Task: estimate the DFT-r2SCAN result for Al4NiRhMo2 (R-3m).
Answer: unit cell volume (hexagonal axes) 332.1 Å³ and number of atoms in the cell 24

Task: estimate the vdW-DF3-opt2 result for BaKSb (P6_3/mmc).
Answer: unit cell volume 226.4 Å³ and number of atoms in the cell 6